Fr₂KLaCl₆ (R-3, #148) by r2SCAN0 => total magnetic moment 0.00 μB/formula unit
Co₃TlInO₈ (Cm, #8) by r²SCAN (remark: another spin order may be lower) => total magnetic moment 1.00 μB/formula unit
Eu₄MgIn₃ (R-3m, #166) by PBEsol (remark: another spin order may be lower) => total magnetic moment 28.13 μB/formula unit
iron(III) bromide (Pnnm, #58) by r2SCAN+U+rVV10 => total magnetic moment 0.00 μB/formula unit
HgZnTeS (R3m) by r2SCAN+rVV10 => total magnetic moment 0.00 μB/formula unit
Ba₂RuNbO₆ (I4/mmm, #139) by BEEF-vdW (remark: another spin order may be lower) => total magnetic moment 1.00 μB/formula unit
CaMgNiF₆ (P-31c, #163) by r2SCAN+U => total magnetic moment 2.00 μB/formula unit
sigma-phase W₂Re₃ by r²SCAN => total magnetic moment 0.00 μB/formula unit
WV₃Se₄Te₄ (P3m1, #156) by rVV10 (remark: another spin order may be lower) => total magnetic moment 2.73 μB/formula unit
Bi₄O₅S (Pbcn, #60) by r²SCAN => total magnetic moment 0.00 μB/formula unit
LiMgSn (F-43m, #216) by PBE => total magnetic moment 0.00 μB/formula unit
lithium orthovanadate (I-42m, #121) by r²SCAN => total magnetic moment 0.00 μB/formula unit
MnIr₃ (Pm-3m, #221) by BEEF-vdW (remark: other calculations of this phase find no net moment) => total magnetic moment 2.18 μB/formula unit
CrTiNbN₃ (P3m1, #156) by rSCAN (remark: another spin order may be lower) => total magnetic moment 2.42 μB/formula unit
SrCaAlSi2 (Pnma) by PBEsol => total magnetic moment 0.00 μB/formula unit
MnPtSn (P4₂/mmc, #131) by rev-vdW-DF2 (remark: another spin order may be lower) => total magnetic moment 4.2 μB/formula unit
Sr₂RuTiO₆ (P4/mmm, #123) by LDA (remark: doubtful) => total magnetic moment 0.22 μB/formula unit
ScZrFeCu (F-43m) by r²SCAN => total magnetic moment 0.50 μB/formula unit
Sc₄Ti₃O₁₂ (P-1, #2) by r²SCAN => total magnetic moment 0.00 μB/formula unit
Mg₃Co₄Al₈ (Fm-3m, #225) by r²SCAN => total magnetic moment 0.12 μB/formula unit
YMnSi (Pnma, #62) by r²SCAN => total magnetic moment 0.00 μB/formula unit
Zn₄GeO₆ (P3, #143) by HSE06 => total magnetic moment 0.00 μB/formula unit
1T-NiTe2 (P-3m1) by r2SCAN0 => total magnetic moment 0.3 μB/formula unit
CrAu₅ (C2/m, #12) by r²SCAN => total magnetic moment 0.00 μB/formula unit